Simulation summary

WC gives Ga1 Rh2 U2 (space group P4/mbm) a density of states within about 0.2 eV of the Fermi energy of 2.168 states/eV per atom, a spin polarisation near the Fermi level of 48.52 % and a maximum spin magnetic moment on a single atom of 1.108 Bohr magnetons.